First-principles data

With r²SCAN+rVV10, we obtain for triclinic Zn2HgRb2Cl6 in P-1, #2 a quadrupole coupling size (Zn) of 19.5 MHz and a highest NQR line (Zn) of 5.36 MHz. Calculations on HfIn4C4 in P-3m1 (gap: own, wavelength: 365, period: 100, width: 30, height: 150) with PBEsol, with independent particles yield a film's refractive index n at 365 nm of 3.24 and a film's extinction coefficient k at 365 nm of 2.20. Calculations on rhombohedral SrBa8Sb6 in R-3, #148 with r²SCAN+rVV10 yield a shear modulus of 13.3 GPa, a Young's modulus of 34.6 GPa, a Poisson ratio of 0.30, a density of 4.89 g/cm³, a hydrostatic bulk modulus of 28.8 GPa and a universal anisotropy index of 0.54. With HSE06, we obtain for a neutral Fe vacancy in FeAl2 in Fddd (48-atom cell) a calculated gap between filled and empty levels of 0.135 eV. With PBEsol, we obtain for a neutral Ga vacancy (site 2 of 7) in monoclinic Ga7P4AsSb2 in Cm, #8 (28-atom cell, μi = μi(pure element)) (remark: doubtful: it relaxed to a cell whose proportions differ from the given one's by over 8%) a formation energy of 3.49 eV. Calculations on Y3Si4 in Cmcm with r2SCAN yield a percent change of axes for 1 percent of volume (a) of 0.33, a percent change of axes for 1 percent of volume (b) of 0.27 and a percent change of axes for 1 percent of volume (c) of 0.40. With r²SCAN with spin–orbit coupling, we obtain for tetragonal Ga2Ir2CoMn2V in P-4m2, #115 an orbital moments (spins along c, Ga) of 0.003 μB and an orbital moments (spins along [110], V) of 0.017 μB. With r2SCAN, we obtain for interstitial F at the TiN(001)/Si(001) interface (areal density 1.35 × 10¹⁴ cm⁻²) (remark: an idealized interface; this method failed its lab check) an electron barrier of 0.57 eV and a hole barrier of 0.21 eV. With r2SCAN, we obtain for TaMnIrZn in I-4m2 a field gradient Vzz (Zn) of -0.98 ×10²¹ V/m², a field gradient's asymmetry (Zn) of 0.29, a quadrupole coupling size (Zn) of 2.90 MHz and a highest NQR line (Zn) of 0.857 MHz. With r2SCAN, we obtain for monoclinic HfCuF6 in C2/m, #12 a density of 4.72 g/cm³. With PET-OMAD-S (machine-learned potential), we obtain for tetragonal Na2KAsO4 in I-42m, #121 a lowest optical phonon at the zone centre (negative if imaginary) of 105.9 cm⁻¹. Calculations on trigonal Mn2TlK3Br8 in P-3m1, #164 with HSE06 yield a calculated least direct gap of 4.50 eV and a calculated band gap with spin-orbit coupling of 4.21 eV. With r2SCAN, we obtain for the (110) surface plane of tetragonal Al10Ga4Ca2Sr10O32Te in I-4, #82 (remark: may be polar) a surface energy of 1.13 J/m². Calculations on Hf5Te4(100) on a TaRuSb(110) substrate with r²SCAN+rVV10 with HSE06 band edges (remark: this method failed a lab check: a barrier's change between two metals on one substrate) yield an electron barrier of 0.802 eV and a hole barrier of 0.445 eV. Calculations on Cu2HgAl2S5 in P1 (Cm order with 37% unlike pairs) with revPBE0 (remark: doubtful) yield a calculated band gap of 1.12 eV. Calculations on monoclinic VInCa2O6 in P21/c, #14 with r2SCAN yield a bulk modulus of 169 GPa. Calculations on orthorhombic SnNa2Br5 in Cmcm, #63 with r²SCAN+rVV10 yield a calculated band gap with spin-orbit coupling of 0.00 eV. Calculations on rhombohedral Au6Mg12Ba in R-3m, #166 with r2SCAN yield a formation energy of -0.48 eV per atom. Calculations on monoclinic TcSbO2F8 in P21/c, #14 with r²SCAN+rVV10 shifted to the HSE06 gap yield a refractive index at 589 nm (at 21° from c) of 1.66, a refractive index at 589 nm (at 57° from a) of 1.72 and a refractive index at 589 nm (along b) of 1.80. Calculations on Pt2Al3 in P-3m1 (-1% uniaxial strain along [11-20]) with HSE12s yield a density of states within about 0.2 eV of the Fermi level of 0.151 states/eV per atom. Calculations on α-MoCuO4 with r²SCAN+U (remark: the magnetic order is undecided) yield a net magnetic moment of 0.06 μB per atom. With r2SCAN, we obtain for monoclinic RbPH2 in C2/c, #15 a nearest neighbours (P–H) of 1.43 Å and a nearest neighbours (Rb–H) of 3.00 Å. Calculations on tetragonal Cr3GeN in P-421m, #113 with r2SCAN yield a unscreened plasma energy of free electrons of 2.04 eV, a least unscreened plasma energy over polarisations of 1.45 eV, a lowest plasmon of 16.41 eV, a sunlight absorbed by an opaque piece of 48 %, a daylight through a 10 nm film of 28 % and a width of hyperbolic range of 0.00 eV. Calculations on monoclinic AgCoLa2 in P21/m, #11 with r2SCAN yield a nearest neighbours (Ag–Ag) of 2.87 Å and a nearest neighbours (La–Co) of 2.90 Å.